First-principles data

When Co3IrSb12 (R-3) is calculated with r2SCAN meta-GGA, the mean net atomic charge of Co from Bader analysis is -0.22 e, the mean net atomic charge of Ir from Bader analysis is -0.89 e and the mean net atomic charge of Sb from Bader analysis is 0.13 e.
We ran r2SCAN meta-GGA on Pd7Ga3 (C2/m) and found that its highest phonon frequency ω_max is 235 cm⁻¹, its arithmetic mean of the phonon frequencies is 141 cm⁻¹, its Debye temperature from the mean phonon frequency is 270 K, its largest phonon band gap is 0 cm⁻¹, its zero-point energy (ZPE) is 26.1 meV/atom and its isochoric specific heat capacity (298 K) is 0.250 J g⁻¹ K⁻¹.
We ran DFT (PBEsol) on VCrO2 (R-3m) (remark: not the ground state) and found that its magnetization M is 0.7 Bohr magnetons per atom.
We ran r2SCAN meta-GGA on Hf2InB2 (Cmmm) and found that its ε_2 at 3 eV excluding the intraband (Drude) term is 19 and its ε_2 at 5 eV excluding the intraband (Drude) term is 9.5.